DFT results

r2SCAN with spin-orbit coupling gives Hf3N3SeCl (R-3m) a VBM spin splitting (r2SCAN) of 0.000 meV, a valence-band-edge Rashba constant calculated with r²SCAN of 0.00 eV Å, a spin splitting at the bottom of the conduction band with the r2SCAN meta-GGA of 0.000 meV, a Rashba parameter at the conduction band minimum (r2SCAN) of 0.00 eV Å and a ΔE_valley (VBM, r2SCAN) of 0.000 meV.

r2SCAN with spin-orbit coupling gives Pb2(BF4)F3 (Cm) a VBM spin splitting (r2SCAN) of 38 meV, a spin splitting at the bottom of the conduction band with the r2SCAN meta-GGA of 288 meV and a ΔE_valley (VBM, r2SCAN) of 38 meV.

r2SCAN with spin-orbit coupling predicts that lanthanum thorium tin sulfide (La2ThSnS3) (Cc) has a VBM spin splitting (r2SCAN) of 41 meV, a spin splitting at the bottom of the conduction band with the r2SCAN meta-GGA of 12 meV, a Rashba parameter at the conduction band minimum (r2SCAN) of 0.14 eV Å, a proportion of conduction band edge spin polarization along one axis, r2SCAN meta-GGA of 67 % and a r²SCAN-calculated overall uniaxial share of spin polarisation at the conduction band edge of 67 %.

r2SCAN with spin-orbit coupling predicts that potassium arsenide (K2As) (R-3m) has a VBM spin splitting (r2SCAN) of 0.000 meV, a valence-band-edge Rashba constant calculated with r²SCAN of 0.00 eV Å, a spin splitting at the bottom of the conduction band with the r2SCAN meta-GGA of 0.000 meV, a Rashba parameter at the conduction band minimum (r2SCAN) of 0.00 eV Å and a ΔE_valley (VBM, r2SCAN) of 0.000 meV.

r2SCAN with spin-orbit coupling gives Ag2HgGeF8 (P2/m) a VBM spin splitting (r2SCAN) of 0.000 meV, a valence-band-edge Rashba constant calculated with r²SCAN of 0.00 eV Å, a spin splitting at the bottom of the conduction band with the r2SCAN meta-GGA of 0.000 meV, a Rashba parameter at the conduction band minimum (r2SCAN) of 0.00 eV Å and a ΔE_valley (VBM, r2SCAN) of 0.000 meV.

r2SCAN with spin-orbit coupling predicts that Ge2As2Te5 (P-3m1) has a VBM spin splitting (r2SCAN) of 0.000 meV, a valence-band-edge Rashba constant calculated with r²SCAN of 0.00 eV Å, a spin splitting at the bottom of the conduction band with the r2SCAN meta-GGA of 0.000 meV, a Rashba parameter at the conduction band minimum (r2SCAN) of 0.00 eV Å and a ΔE_valley (VBM, r2SCAN) of 0.000 meV.

r2SCAN with spin-orbit coupling predicts that Cu3NbTeSe3 (R3m) has a VBM spin splitting (r2SCAN) of 1 meV, a valence-band-edge Rashba constant calculated with r²SCAN of 0.09 eV Å, a spin splitting at the bottom of the conduction band with the r2SCAN meta-GGA of 1 meV and a Rashba parameter at the conduction band minimum (r2SCAN) of 0.08 eV Å.